intermetallic AgLi5AlSn (R3m) by PBE+D3(BJ) → conventional cell volume (hexagonal axes, 24 atoms) 389.9 Å³